* FeIr4Mg3 [P4/mmm]: hybrid DFT (HSE06) lowest optical phonon at the zone centre (negative if imaginary) 73.83 cm⁻¹
* ZnCd4S2Te3 [R3m]: DFT (r2SCAN) lowest optical phonon at the zone centre (negative if imaginary) 22.27 cm⁻¹, mean lattice thermal conductivity at 300 K 3.324 W/(m K), lattice thermal conductivity across the c axis at 300 K 3.838 W/(m K), mean lattice thermal conductivity at 300 K with a single isotope of each element 3.374 W/(m K)
* molybdenum aluminum carbide (Mo2AlC) [R-3m, rhombohedral]: SOGGA11 lowest optical phonon at the zone centre (negative if imaginary) 120.4 cm⁻¹
* Ni2CuAl intermetallic [I4/mmm, tetragonal], biaxial ε∥ = -1%, (001) plane: PET-OMat-S (machine-learned potential) lowest optical phonon at the zone centre (negative if imaginary) 193.9 cm⁻¹